* Y4Co2Ga5 (space group P2/m): DFT-r2SCAN average Bader charge of Y 1.54 e, average Bader charge of Co -1.05 e, average Bader charge of Ga -0.81 e
* KAgTiTe3 (space group P21/m): r2SCAN+rVV10 average Bader charge of K 0.79 e, average Bader charge of Ag 0.03 e, average Bader charge of Ti 1.54 e, average Bader charge of Te -0.79 e
* Er3FeSi3 (space group C2/m): DFT-r2SCAN average Bader charge of Er 1.45 e, average Bader charge of Fe -0.35 e, average Bader charge of Si -1.33 e
* TlBi2GaO6 (space group R3): DFT-r2SCAN average Bader charge of Tl 1.58 e, average Bader charge of Bi 1.93 e, average Bader charge of Ga 1.98 e, average Bader charge of O -1.23 e
* Ca2Y3Sn4 (space group P21/c): DFT-r2SCAN average Bader charge of Ca 1.38 e, average Bader charge of Y 1.54 e, average Bader charge of Sn -1.85 e
* Pd5In3 (space group Pbam): DFT-r2SCAN average Bader charge of Pd -0.43 e, average Bader charge of In 0.71 e
* Pd4Pt7Sb (space group C2/m): DFT-r2SCAN average Bader charge of Pd 0.07 e, average Bader charge of Pt -0.18 e, average Bader charge of Sb 0.99 e
* Sr2Cu2PuS5 (space group C2/m): DFT-r2SCAN average Bader charge of Sr 1.55 e, average Bader charge of Cu 0.48 e, average Bader charge of Pu 1.87 e, average Bader charge of S -1.19 e